Computed values

Within GFN1-xTB (tight binding), wurtzite GaN [P63mc] (+3% shear strain between [1-100] and [0001]) is found to have an energy relative to the unstrained cell of 1.539 meV/atom and a shear stress of 1.264 GPa.